At the r2SCAN level, a (001) slab of LaPtAl (Pnma, orthorhombic) (outermost layer La, subsurface Pt) shows a workfunction of 2.75 eV.

According to r2SCAN, Ba4AgAuO6 (Cmcm) has an average QTAIM atomic volume of Ag of 19.4 Å^3, an average QTAIM atomic volume of Ba of 23.8 Å^3, an average QTAIM atomic volume of Au of 18.2 Å^3 and an average QTAIM atomic volume of O of 14.5 Å^3.

At the r2SCAN level, Sr2IrIn8 (P4/mmm, tetragonal) shows a Sr 4d partial density of states at the Fermi level per eV per Sr atom of 0.45, an Ir 5d partial density of states at the Fermi level per eV per Ir atom of 0.37, an In 5s partial density of states at the Fermi level per eV per In atom of 0.073 and an In 5p partial density of states at the Fermi level per eV per In atom of 0.30.

According to r2SCAN, TaAu4Zn5 (P4/mmm, tetragonal) has a R(450 nm) of 63 %, a R(550 nm) of 62 %, a R(633 nm) of 62 % and a R(650 nm) of 63 %.

According to r2SCAN+rVV10, SbI2Cl (P21, monoclinic) has a net magnetic moment μ of 0.00 μ_B/atom.

At the HSE06 level, HfMoTe4 (P2, monoclinic) shows a calculated E_g of 0.00 eV.

At the r2SCANh level, Rb4La4Ta7TcO28 (Cm, monoclinic) shows a calculated E_g of 1.68 eV.

According to r2SCAN+rVV10, SrLa2Bi9 (P4/mmm, tetragonal) (remark: metallic, and in good metals electrons carry most of the heat) has a K/G of 3.44, a speed of longitudinal sound waves of 2.75 km s⁻¹, a transverse sound velocity of 1.26 km s⁻¹, a Debye sound velocity v_D of 1.42 km s⁻¹, a θ_D of 134 K and a minimum lattice thermal conductivity of 0.30 W/(m·K).

According to r2SCAN, Ca2LaAg3 (P4/mmm) has an elastic constant C11 of 55.4 GPa, an elastic constant C12 of 34.4 GPa, an elastic constant C13 of 35.0 GPa, an elastic constant C33 of 65.4 GPa, an elastic constant C44 of 20.3 GPa and an elastic constant C66 of 21.5 GPa.

According to r2SCAN, FrYS2 (P63/mmc) has a band gap E_g neglecting spin-orbit coupling (r2SCAN) of 2.50 eV.

At the r2SCAN+rVV10 level, Rb2DyHoTe4 (P2/m, monoclinic) shows an effective mass of holes in the a direction of 0.37 m_0, an effective mass of holes in the b direction of 0.37 m_0 and a m_h* (⊥ ab plane) of 2.5 m_0.

According to r2SCAN+rVV10, monolayer SnS on RuAl(110) has an unrelaxed work of separation W_sep of 1.58 J/m^2, an interlayer distance of 2.46 angstrom, a work function Φ of the contact of 4.80 eV and a vacuum level with the sheet relative to that without it of -0.694 eV.

At the r2SCAN level, a self-trapped hole in NaW2O5(AsO4) (P212121) shows an E_ST of 0.70 eV, a trap level above the valence band edge of 2.07 eV, a structural distortion energy ΔE_dist of 1.37 eV and a hopping energy barrier E_hop of 0.26 eV.

At the r2SCAN and HSE06 level, Ca2N2S (C2/c, monoclinic) shows a frequency of the strongest IR mode of 246 1/cm, an IR intensity of the most intense mode of 609 km/mol, a total IR intensity of 2090 km/mol and an ω_LO,max of 442 1/cm.

According to r2SCAN+U, NiRhO2 (R-3m, rhombohedral) has a bulk modulus of 174 GPa.

At the r2SCAN level, MoCoP2 (P63/mmc, hexagonal) shows a net magnetic moment μ of 0.00 μ_B/atom.

According to r2SCAN, ScZrPd2Sn2 (R3m, rhombohedral) has a plasma frequency ω_p of 2.79 eV, an rms electron group velocity at E_F of 3.74 ×10⁵ m/s, an electrical resistivity times electron MFP of 25.1 ×10⁻¹⁶ Ω m², a smallest principal plasma frequency of 2.33 eV, an ω_p,max of 3.00 eV and a ρ_0λ along the best axis of 21.7 ×10⁻¹⁶ Ω m².

At the HSE06 level, a substitutional N impurity at the O site (site 3 of 4) in YScTi2O7 (C2, monoclinic) (4.76% N doping) shows a calculated electronic gap between occupied and empty levels of 2.223 eV, a net spin magnetisation per cell of 1 μB and a maximum local spin moment of 0.568 μB.

According to LDA, Mo3RuIrPt (Amm2, orthorhombic) has a calculated E_g of 0.00 eV.

According to r2SCAN, Ba2AuIn2 (Amm2, orthorhombic) has a R(450 nm) of 44 %, a R(550 nm) of 47 %, a R(633 nm) of 49 % and a R(650 nm) of 50 %.

At the r2SCAN with HSE06 band edges level, a Cu monovacancy in sulvanite-type Cu3TaS4 (at the chemical potential limit most favorable to the defect) shows a formation energy ΔE_f with the Fermi level at the center of the bandgap of -0.09 eV.

According to r2SCAN, a neutral O monovacancy in Y3Al5O12 (garnet, neutral charge state) (remark: this method missed its lab check) has a defect formation energy (reference: ½ O2, isolated molecule) of 6.97 eV.

According to PBEsol, Zn4SSeTe2 (R3m, rhombohedral) has a cell volume per atom of 24.3 Å³ per atom.

At the r2SCAN level, a (321) slab of Co5Ge2B (I4/mcm, tetragonal) shows an E_surf of 1.58 J/m^2.

According to r2SCAN, the Hf2Ni/Si(111) contact has an interface energy E_int of -0.33 J/m^2.

At the r2SCAN+rVV10 level, a (100) slab of C8HN4O2Rb (P21/c, monoclinic) (outermost layer a half layer of OH, subsurface a half layer of RbCN2, a half layer of CN, a half layer of C, a half layer of CO, a half layer of CN, a half layer of C, a half layer of C, a half layer of CN, a half layer of CO, a half layer of C, a half layer of CN, a half layer of RbCN2, a half layer of OH and OH) shows a mean in-plane tensile surface stress of 0.1 N/m.

At the PBEsol+DMFT level, IrCu2Ni (I4/mmm) shows a largest paramagnetic-state d-shell local moment at long times of 0.285 μB, a largest instantaneous d-electron local moment of 1.030 μB and a quasiparticle mass enhancement 1/Z of 1.352.

At the r2SCAN level, Sr2RhGa3 (P63/mmc) shows a worst-axis ρ_0λ of 26.7 ×10⁻¹⁶ Ω m².

At the r2SCAN+rVV10 with HSE06 band edges level, the Se self-interstitial in hexagonal CdSe shows a (+/0) CTL above the VBM of 0.45 eV and a (+/0) CTL below the CBM of 1.14 eV.

According to r2SCAN, CaAu2Zn2In (P-3m1, trigonal) has a real permittivity ε′ at 633 nm of -12 and a dielectric loss factor ε″ at 633 nm wavelength of 18.

At the r2SCAN+rVV10 level, Cu2HgSiTe2Se2 (Fmm2) (at 300 K) shows a lattice thermal conductivity κ_L in the a direction of 1.1 W/(m·K), a κ_ph ∥ b of 1.2 W/(m·K) and a lattice thermal conductivity κ_l in the c direction of 0.90 W/(m·K).

At the r2SCAN level, ZrTaGa (Fmmm) shows an unscreened free-electron (Drude) plasma energy of 3.26 eV, a minimum unscreened ħω_p over polarizations of 2.82 eV, a lowest plasmon excitation energy of 17.82 eV, an absorptance averaged over the solar spectrum in the opaque limit of 44 %, a T_vis of a 10 nm film of 23 % and a bandwidth of hyperbolic dispersion of 0.00 eV.